Simulation summary

compound, symmetry, system, functional, remark, result
ZB indium monophosphide, -, hydrogen interstitial defect (H_i), HSE06, shallow levels aren't counted, highest stable charge state 1 e; lowest stable q -1 e
c-elemental silicon, -, sulfur at a substitutional site adjacent to a nickel interstitial defect (S_Si–Ni_i), HSE06, shallow levels aren't counted, highest stable charge state 2 e
wurtzite AlN, P63mc, Be on Al's site next to Zr on Al's site, HSE06, shallow levels aren't counted, highest stable charge state 1 e; lowest stable q -1 e
monoclinic ZrO2, P21/c, Ga on Zr's site next to Sr on Zr's site, HSE06, the host may rearrange around Ga_Zr–Sr_Zr(0); shallow levels aren't counted, highest stable charge state 0 e